compound  symmetry  system  theory  remark  result
Ba$_2$SrI$_6$  P$\bar{6}$2m, hexagonal  -  DFT (PBEsol)  -  formation energy per atom -1.99 eV/atom
Ba$_3$CeTh$_2$N$_6$  C2/m, monoclinic  -  DFT (r2SCAN)  -  average Bader volume of Ba 24.8 Å³; average Bader volume of Ce 17.6 Å³; average Bader volume of Th 19.6 Å³; average Bader volume of N 17.2 Å³
LiLaW$_2$O$_8$  P$\bar{1}$, triclinic  -  DFT (r2SCAN)  -  O 2p orbital occupancy per atom 4.8; centroid of the occupied O 2p PDOS (E$_{VBM}$ = 0) -1.97 eV
C$_6$H$_6$ClNO$_2$  P2$_1$/m, monoclinic  -  r²SCAN+rVV10  -  specific heat at constant volume at 298 K 0.979 kJ/(kg K)
CuAl$_{0.233}$Sc$_{0.767}$O$_2$  P6$_3$/mmc, hexagonal  randomly mixed alloy  hybrid DFT (HSE06)  -  calculated energy band gap 3.59 eV
MgPt$_5$P(001) surface  P4/mmm, tetragonal  top layer half a plane of P, then 2 Pt  DFT (r2SCAN)  -  outward displacement of the outermost P atoms relative to the slab centre -0.39 Å
NbCo$_2$  Immm, orthorhombic  -  PET-OMat-S (machine-learned potential)  without LO-TO splitting  highest phonon wavenumber at q = 0 (without LO–TO splitting) 221 cm⁻¹
B2 RhAl  Pm-3m  electrons  r²SCAN with spin–orbit coupling  The undoped crystal's own electrons and holes change the coefficient by 10 μV/K or more up to 10²¹ per cm³ at 300 K, up to 10²¹ at 600 K and up to 10²¹ at 900 K, and the second set's often at heavier doping and lower temperature too. Those values hang on the overlap, and on giving electrons and holes the same relaxation time. HSE06 gives these bands no gap  S at carrier concentration 1e+18 cm⁻³ and T = 900 K -13 μV K⁻¹; S at carrier concentration 1e+19 cm⁻³ and T = 900 K -13 μV K⁻¹; S at carrier concentration 1e+20 cm⁻³ and T = 900 K -13 μV K⁻¹; S at carrier concentration 1e+21 cm⁻³ and T = 900 K -16 μV K⁻¹
HfRhPdAu  Pmmm  neutral Pd vacancy, Pd-rich  DFT (r2SCAN)  -  formation energy without structural relaxation 2.23 eV; change in net magnetic moment 0.0 Bohr magnetons
KBiTe  R-3m  -  HSE06 with spin-orbit coupling  -  calculated energy band gap 0.56 eV
MgTa$_2$O$_6$(100) (P4$_2$/mnm)/HgCdTe$_2$(001) (P$\bar{4}$m2) [zincblende (100)] interface  -  -  r²SCAN+rVV10  -  work of separation 0.42 J m⁻²; shortest film–substrate distance 2.93 Å; potential step due to the interface dipole 0.53 eV
BiCuOSe  P4/nmm, tetragonal  neutral point defect Va$_{Cu}$, Cu-rich limit  DFT (r2SCAN)  -  formation energy without structural relaxation 0.18 eV